DFT results

Formula, Space group, Case, Functional, Remark, Result
ScAlN2, "R-3m, No. 166", 4 GPa, PBEsol, -, volume 9.6 A^3/atom
AgBi2F11, Ibam, -, r2SCAN, -, crystal density 5.56 g/cm³
MgLa2SiO6, I4/m, +2.4% biaxial strain in the (001) plane, HSE06, -, theoretical smallest valence-to-conduction band gap at the same k-point 5.268 eV; energy relative to the unstrained structure 12.76 meV per atom; mean in-plane stress (negative in compression) 7.624 GPa
ScAu2Zn2, "P2_1/m, No. 11", -, r2SCAN, -, volume 16.7 A^3/atom
AgCuGa2O4, "P-6m2, No. 187", -, "full matrix elements in PBEsol, on HSE06's bands", -, electron mobility μe (full matrix elements) 210 cm²/Vs
PbTi3O7, "P2_1/m, No. 11", Ti(i) defect, r2SCAN with HSE06 band edges, further charges may be stable, charge-state transition level (4+/3+) referenced to the VBM 2.85 eV; charge-state transition level (4+/3+) under the CBM 0.46 eV
Ba3SbP, "P2_1/c, No. 14", -, r2SCAN+rVV10, -, energy above hull (E_hull) 29 meV per atom; cohesive energy Ec 3.85 eV atom⁻¹; crystal density 4.75 g/cm³; SOC-corrected formation energy -1.252 eV atom⁻¹
TiVAg, "I4/mmm, No. 139", -, r2SCAN, -, principal EFG component Vzz at the Ti site 0.27 ×10²¹ V/m²; Ti-site field-gradient asymmetry parameter 0.00; magnitude of CQ(Ti) 1.60 MHz; highest ν_NQR(Ti) 0.342 MHz; principal EFG component Vzz at the V site 3.91 ×10²¹ V/m²; V-site field-gradient asymmetry parameter 0.00
ZrMo7 (101) surface, "P4/mmm, No. 123", -, r2SCAN, -, surface energy σ 3.00 J m⁻²
Cs2Ag2Ni(SCN)6·2H2O, P21/c, -, r2SCAN+rVV10, -, principal EFG component Vzz at the Cs site -2.85 ×10²¹ V/m²; Cs-site field-gradient asymmetry parameter 0.90; magnitude of CQ(Cs) 0.236 MHz; highest ν_NQR(Cs) 0.046 MHz; principal EFG component Vzz at the Ag site 4.24 ×10²¹ V/m²; Ag-site field-gradient asymmetry parameter 0.48
Nb2B, "I4/mcm, No. 140", -, r2SCAN, -, nearest-neighbour spacing d(B–B) 2.45 Å; shortest Nb–B distance 2.48 Å
V12AlSn2Sb, "Pmmm, No. 47", -, r2SCAN, -, net magnetic moment μ 0.00 μ_B/atom
Hf3V2Ga6, "Pmmn, No. 59", -, r2SCAN, -, net magnetic moment μ 0.00 μ_B/atom
TiMoReSe6, Cm, -3.6% biaxial strain in the (010) plane, r2SCAN+rVV10, -, unit cell dimension a 15.58 Å; lattice parameter b 3.391 Å; c-axis length 7.229 Å; crystal density 7.534 g/cm³; average nearest-neighbor distance 2.501 Å; shortest bond length from Re to its first coordination sphere 2.496 Å
scandium sesquisulfide, "C2/m, No. 12", p-type transport, HSE06 with spin–orbit coupling, -, Seebeck coefficient at 900 K and a carrier concentration of 1e+18 cm⁻³ 678 μV K⁻¹; Seebeck coefficient at 900 K and a carrier concentration of 1e+19 cm⁻³ 480 μV K⁻¹; Seebeck coefficient at 900 K and a carrier concentration of 1e+20 cm⁻³ 289 μV K⁻¹; Seebeck coefficient at 900 K and a carrier concentration of 1e+21 cm⁻³ 128 μV K⁻¹
L21 Co2FeAl(100) on top of cubic vanadium nitride (100), -, -, r2SCAN+rVV10, -, shortest distance across the interface 1.86 Å; contact potential difference (CPD) 0.42 eV
Ta2NbMo3, "R-3m, No. 166", same cell size and shape as Hf2NbMo3, r2SCAN+rVV10, -, density of electronic states g(E) within roughly 0.2 eV on either side of the Fermi level 0.635 states/eV per atom
K3TeO4F, "P-43m, No. 215", -, r2SCAN, -, valence-band separation Ev1 − Ev2 0.00 eV
BaCu8Mg2V6O26, "Pm, No. 6", -, r2SCAN+U, -, theoretical Eg^dir 1.66 eV; theoretical band gap in the presence of spin-orbit coupling 1.60 eV
potassium barium orthophosphate, "Pnma, No. 62", -, r2SCAN, -, magnitude of CQ(Ba) 40.4 MHz; highest ν_NQR(Ba) 21.9 MHz; principal EFG component Vzz at the P site 0.29 ×10²¹ V/m²; P-site field-gradient asymmetry parameter 0.26
MgMnTi3O8, "R3m, No. 160", -, r2SCAN+U, -, bulk modulus K 141 GPa
Mn2Co4AlSn, R-3m, (01-15) surface, r2SCAN, -, workfunction 4.42 eV
C16H17NO, "P2_1, No. 4", -, r2SCAN+rVV10, -, me* 6.20 m_0
K4CdBi2, "C222_1, No. 20", -, r2SCAN+rVV10, -, energy above hull (E_hull) 8 meV per atom; cohesive energy Ec 1.91 eV atom⁻¹; crystal density 3.91 g/cm³; SOC-corrected formation energy -0.462 eV atom⁻¹
Y2Hf2O5Se2, "I4/mmm, No. 139", "V(O) defect, Wyckoff site 8g, x = 0, y = 0.5, z = 0.1", HSE06, further charges may be stable, charge-state transition level (2+/+) referenced to the VBM 0.90 eV; charge-state transition level (2+/+) under the CBM 2.20 eV; charge-state transition level (+/0) referenced to the VBM 1.40 eV; charge-state transition level (+/0) under the CBM 1.70 eV
ZrRuIrSn, "I-4m2, No. 119", -, r2SCAN, -, principal EFG component Vzz at the Sn site 3.19 ×10²¹ V/m²; Sn-site field-gradient asymmetry parameter 0.00
La2Ir, "Cmc2_1, No. 36", -, r2SCAN, -, volume 29.3 A^3/atom
Zr4RhCu, "Cmmm, No. 65", -, r2SCAN, -, lowest zone-centre optic mode frequency (negative when imaginary) 76.70 cm-1
GaCrTaO6, "P4_2nm, No. 102", -, r2SCAN+U, -, energy above hull (E_hull) 58 meV per atom; crystal density 7.09 g/cm³; SOC-corrected formation energy -2.490 eV atom⁻¹
RbPuI6, "C2/m, No. 12", -, r2SCAN+rVV10, -, volume 44.8 A^3/atom
In3Se4, "P-43m, No. 215", -, r2SCAN+rVV10, -, heat of formation -0.57 eV atom⁻¹
Mg2PdAl, "P6_3/mmc, No. 194", -, LDA, -, theoretical band-gap energy 0.00 eV